{"compound": "beta-Eu2SiO4", "method": "r2SCAN", "mean Bader basin volume (Eu) [Å³]": 17.8, "mean Bader basin volume (Si) [Å³]": 2.8, "mean Bader basin volume (O) [Å³]": 14.6}
{"compound": "příbramite (CuSbSe2)", "space_group": "No. 62", "system": "(001) face, CuSe-terminated, with Se beneath, from the bulk band edges", "method": "r2SCAN+rVV10", "surface electron affinity [eV]": 4.77, "measured": "CuSbSe2 (Pnma): surface electron affinity = 3.84 eV (hydrazine solution-processed film, from valence band edge plus gap)"}
{"compound": "Sc2RuGa", "space_group": "P4/mmm", "method": "r2SCAN", "unscreened plasma energy of free electrons [eV]": 4.71, "least unscreened plasma energy over polarisations [eV]": 4.27, "lowest plasmon [eV]": 14.45, "sunlight absorbed by an opaque piece [%]": 45, "daylight through a 10 nm film [%]": 26, "width of hyperbolic range [eV]": 0.00}
{"compound": "monoclinic Bi4NiS7", "space_group": "No. 12", "method": "r2SCAN shifted to the HSE06 gap", "calculated onset above band gap [eV]": 0.13, "onset of direct absorption at 10 per μm [eV]": 2.36, "direct absorption at 589 nm [per μm]": 4.2, "efficiency of an ideal solar cell 0.5 μm thick by direct absorption [%]": 22.6}